Calculated properties

Calculations on Ti10Nb4Ga [C2/m, monoclinic] with r²SCAN yield a volume of the conventional unit cell of 523.2 Å³, a number of atoms in the cell of 30 and a volume per atom of 17.44 Å³.